Simulation summary

| crystal | space group | theory | result |
|---|---|---|---|
| Cs2Fe2O(PO4)2 | P-1, #2 | r2SCAN+U | average Bader volume per Cs atom 37.1 Å^3; average Bader volume per Fe atom 9.7 Å^3; average Bader volume per P atom 2.9 Å^3; average Bader volume per O atom 17.8 Å^3 |
| EuVO2(SeO3)2 | P-1 | r²SCAN | average Bader volume per Eu atom 14.7 Å^3; average Bader volume per V atom 6.8 Å^3; average Bader volume per Se atom 14.5 Å^3; average Bader volume per O atom 14.0 Å^3 |
| Ba2AsS3Cl | Pnma, #62 | r2SCAN+rVV10 | average Bader volume per Ba atom 26.5 Å^3; average Bader volume per As atom 20.4 Å^3; average Bader volume per S atom 29.2 Å^3; average Bader volume per Cl atom 33.4 Å^3 |
| Ag3PuCl6 | R-3, #148 | r2SCAN+U | average Bader volume per Ag atom 19.9 Å^3; average Bader volume per Pu atom 20.6 Å^3; average Bader volume per Cl atom 29.7 Å^3 |
| Ag2Au5Zn3 | C2/c, #15 | r²SCAN | average Bader volume per Ag atom 16.7 Å^3; average Bader volume per Au atom 19.4 Å^3; average Bader volume per Zn atom 11.9 Å^3 |
| YNb2Ga2 | I4/mmm, #139 | r²SCAN | average Bader volume per Y atom 16.1 Å^3; average Bader volume per Nb atom 19.1 Å^3; average Bader volume per Ga atom 21.9 Å^3 |
| YSbTe | Pnma, #62 | r2SCAN+rVV10 | average Bader volume per Y atom 16.3 Å^3; average Bader volume per Sb atom 30.6 Å^3; average Bader volume per Te atom 37.4 Å^3 |
| (C2H10N2)(C4H2O4) | P-1, #2 | r2SCAN+rVV10 | average Bader volume per C atom 8.0 Å^3; average Bader volume per H atom 4.2 Å^3; average Bader volume per O atom 16.6 Å^3; average Bader volume per N atom 12.6 Å^3 |
| CsAgGa2Br8 | P-3, #147 | r2SCAN+rVV10 | average Bader volume per Cs atom 38.9 Å^3; average Bader volume per Ag atom 20.0 Å^3; average Bader volume per Ga atom 12.8 Å^3; average Bader volume per Br atom 36.6 Å^3 |
| NaTlHfCl6 | P-31c, #163 | r2SCAN+rVV10 | average Bader volume per Na atom 9.1 Å^3; average Bader volume per Tl atom 32.5 Å^3; average Bader volume per Hf atom 11.5 Å^3; average Bader volume per Cl atom 34.1 Å^3 |
| LaIr2GeAs | P4/nmm, #129 | r²SCAN | average Bader volume per La atom 20.2 Å^3; average Bader volume per Ir atom 21.4 Å^3; average Bader volume per Ge atom 15.1 Å^3; average Bader volume per As atom 15.7 Å^3 |
| Y4SnGeN | Cmcm, #63 | r²SCAN | average Bader volume per Y atom 16.9 Å^3; average Bader volume per Sn atom 44.5 Å^3; average Bader volume per Ge atom 40.5 Å^3; average Bader volume per N atom 15.2 Å^3 |
| MnCo4Al5 | P4/mmm | r²SCAN | average Bader volume per Mn atom 16.1 Å^3; average Bader volume per Co atom 18.1 Å^3; average Bader volume per Al atom 5.8 Å^3 |
| TmZn | Pm-3m, #221 | r²SCAN | average Bader volume per Tm atom 17.5 Å^3; average Bader volume per Zn atom 25.1 Å^3 |
| Sc3Ir5B2 | P4/mbm, #127 | r²SCAN | average Bader volume per Sc atom 9.4 Å^3; average Bader volume per Ir atom 19.7 Å^3; average Bader volume per B atom 6.5 Å^3 |
| KCu6P2 | P4/mmm, #123 | r²SCAN | average Bader volume per K atom 20.9 Å^3; average Bader volume per Cu atom 12.8 Å^3; average Bader volume per P atom 24.7 Å^3 |